DFT results

Crystal	Symmetry	System	Theory	Remark	Result
In₅AlP₄Sb₂	P3m1	-	DFT-PBEsol	-	V/N 27.4 A^3/atom
YCu₄Al₈Si	I4/mmm	-	DFT (r2SCAN)	metallic, and in good metals electrons carry most of the heat	bulk modulus divided by modulus of rigidity 1.53; P-wave velocity V_P 6.86 km/s; v_t 4.05 km/s; average speed of sound 4.49 km/s; Debye temperature 528 K; lower limit of lattice thermal conductivity 1.3 W m⁻¹ K⁻¹
Ca2PtCuN	P4/mmm	-	DFT (r2SCAN)	-	real part of the dielectric function at 633 nm 14; optical dielectric constant (imaginary part, 633 nm) 19
MoBr6	R-3	-	hybrid DFT (HSE06)	-	calculated E_g (direct) 0.78 eV; calculated energy gap including spin-orbit interaction 0.60 eV; calculated E_g^dir (with SOC) 0.60 eV
ordered CuGa₀.₅Al₀.₅O₂	P-3m1	neutral vacant oxygen site (Va_O), 2d (1/3, 2/3, z) with z = 0.09, O-rich chemical potentials	DFT (r2SCAN)	-	energy of formation 5.02 eV
HgZn₅S₃Se₃	Pmm2	-	hybrid DFT (HSE06)	-	calculated largest eigenvalue gap in the neighborhood of the Fermi level 1.844 eV; calculated E_gap (HOMO-LUMO) 1.844 eV
C14H13BClF2N3O	P-1	-	r²SCAN+rVV10	-	splitting of the top two valence bands 0.25 eV
AgScCl₄	C2/m	-	r²SCAN+rVV10 shifted to the HSE06 gap	-	threshold energy for direct absorption of 1 per micrometer 3.68 eV; calculated optical absorption onset relative to E_g 0.54 eV; threshold energy for direct absorption of 10 per micrometer 3.83 eV; α_dir(589 nm) 0.00 per μm; ideal solar cell efficiency for a 0.5 μm thick absorber with direct absorption only 0.6 %
Sr₂YCo₂GaO₇	Ima2	-	r²SCAN+U	-	electron effective mass for density of states calculations 0.73 m₀; 300 K effective density of conduction-band states N_C 1.6e+19 per cm³; ΔE to next CB (same spin) 0.00 eV; hole effective mass m_h* 1.4 m₀; m*_DOS,h 3.6 m₀; valence band effective density of states N_v at 300 K 1.7e+20 per cm³
ScNi₂Ge₃ (001) surface	I4/mmm	11.9 Å thick	PBEsol+DMFT	-	highest long-lived on-site d-electron moment in the paramagnetic (PM) phase 0.071 Bohr magnetons; maximum short-time (τ = 0) d-shell moment 0.984 Bohr magnetons; quasiparticle mass enhancement 1.103
Ga₂₇As₂₅N₂	P1	-	DFT (r2SCAN)	-	splitting between the lowest and next conduction bands at the conduction band minimum 1.24 eV; minimum energy spacing between the highest and second-highest valence bands near the band edge 0.01 eV; effective hole mass m_h* along the direction of smallest mass 0.18 m₀; hole effective mass in the heaviest direction 0.88 m₀; abs(E_v↑ − E_v↓) 0.00 eV; splitting between the top two valence bands at the VBM 0.07 eV
BaIn₂P₂	P2₁/c	-	r²SCAN+rVV10	-	average net Bader charge per Ba atom 1.40 e; average net Bader charge per In atom 0.54 e; average net Bader charge per P atom -1.24 e
BeIBr	Ima2	-	r²SCAN+rVV10	-	splitting of the top two valence bands 0.15 eV
BaCa₂CuF₈	P-1	-	DFT (r2SCAN)	-	V/N 15.0 A^3/atom
I-42d CdSnAs2(110) on P3221 SiO2(01-11)	-	-	r²SCAN+rVV10	-	W_sep 0.441 J m⁻²; closest atomic contact across the interface 1.82 angstrom; interface dipole potential step ΔV -0.252 eV
Mn3Co2RhAs3	Amm2	-	DFT (r2SCAN)	-	average net Bader charge per Mn atom 0.91 e; average net Bader charge per Co atom 0.01 e; average net Bader charge per Rh atom -0.52 e; average net Bader charge per As atom -0.74 e